Simulation summary

Crystal & Symmetry & Theory & Result \\
\hline
Cu₁₂Au₃Zn & #123 & r2SCAN & unit-cell volume (Z = 1) 204.2 Å³ \\
Hf₃Zr₃GeSi₂ & #189 & PBEsol & unit-cell volume 171.8 Å³; number of formula units Z 1 \\
MnFeNi₆ & #123 & PBEsol & volume of the unit cell (8 atoms) 85.73 Å³; volume per atom 10.72 Å³ \\
LiRuO₂ & #58 & r2SCAN & unit-cell volume 69.44 Å³; number of atoms in the cell 8; volume per atom 8.680 Å³ \\